Computed values

When tetragonal NaCuH3 (No. 140) is calculated with anisotropic Eliashberg theory in r2SCAN, the anisotropic Eliashberg T_c (r2SCAN) is 5.2 K. We ran anisotropic Eliashberg theory in r2SCAN on Ca3Hg2 (P4/mbm) and found that its anisotropic Eliashberg T_c (r2SCAN) is 0.0 K. We ran anisotropic Eliashberg theory in r2SCAN on tetragonal Cu2TlIn6Bi (No. 99) and found that its anisotropic Eliashberg T_c (r2SCAN) is 2.6 K. We ran anisotropic Eliashberg theory in r2SCAN on tetragonal TiRuRhIn (No. 129) and found that its anisotropic Eliashberg T_c (r2SCAN) is 0.0 K.